formula	space group	system	method	result	experimental value
cubic perovskite barium metastannate	-	Lu-for-Sn substitution, on 1 of 8 sublattice sites	DFT (r2SCAN)	substitution energy E_sub -3.24 eV	-
MnPd4In3	P4/mmm, tetragonal	-	DFT (r2SCAN)	closest Mn–Pd contact distance 2.78 angstrom; closest Pd–In contact distance 2.78 angstrom	-
RbH2PO2 (rubidium phosphinate)	Pnma, orthorhombic	electrons in the conduction band	r²SCAN + SOC	maximum S²σ/τ at 300 K 12 ×10¹⁰ W/(m K² s); maximum S²σ/τ at 600 K 28 ×10¹⁰ W/(m K² s); maximum S²σ/τ at 900 K 46 ×10¹⁰ W/(m K² s)	-
BaSrCu4O4	I-4m2	-	r²SCAN+U	V/N 15.5 Å^3/atom	-
Y6CrGe	Pmmn	-	DFT (r2SCAN)	largest site-resolved magnetic moment 4.03 μB; spontaneous magnetization 0.28 T; abs(P(E_F)) 25 %; energy by which FM order is favored over the best competing order 167 meV per magnetic atom	-
AgAsSe2	R-3, rhombohedral	-	r²SCAN+rVV10	electron density-of-states effective mass 1.2 m₀; conduction band effective density of states N_c at 300 K 3.1e+19 cm^-3; splitting between the lowest and second-lowest conduction bands 0.36 eV; effective mass (holes) 1.4 m₀; density-of-states mass m_d* for holes 5.0 m₀; effective DOS N_v (T = 300 K) 2.8e+20 cm^-3	-
MnAl5	R-3c, rhombohedral	(0001) slab	DFT (r2SCAN)	surface energy γ 0.95 J/m2	-
Rb6Cu2O5	Cm, monoclinic	-	hybrid DFT (HSE06)	calculated smallest valence-to-conduction band separation at the same k-point 2.75 eV	-
C12H8Cu3N14O6	P-1, triclinic	-	r²SCAN+rVV10	effective DOS N_v (T = 300 K) 3e+20 cm^-3; separation of the two highest valence bands in the VBM spin channel 0.12 eV; energy distance to the opposite-spin VBM 0.32 eV	-
Ba3Sc2WO9	P-3m1, trigonal	neutral interstitial Sc, 30-atom host supercell	DFT (PBEsol)	calculated widest band gap in the vicinity of the Fermi level 2.087 eV; calculated energy of the lowest unoccupied state relative to the highest occupied state 0.000 eV	-
2H-BaNiO3	P63/mmc	+1% biaxial strain in the (0001) plane	hybrid DFT (HSE06)	calculated energy gap 3.24 eV	-
B4 magnesium monoxide	-	-	hybrid DFT (HSE06)	calculated energy gap 5.18 eV	MgO (Fm-3m): band gap = 7.8 eV (direct)
MgAg4Au4	I4/mmm	-	DFT (r2SCAN)	average imaginary part of the interband relative permittivity (800–2500 nm) 29	-
TiRh2Cd	P4/mmm, tetragonal	-	DFT (r2SCAN)	E_f -0.67 eV per atom	-
Cr4Al3	I4/mmm, tetragonal	-	DFT (r2SCAN)	E_f -0.15 eV per atom	-
ZnCd5O6	P31m, trigonal	-	DFT (PBEsol)	E_f -1.09 eV per atom	-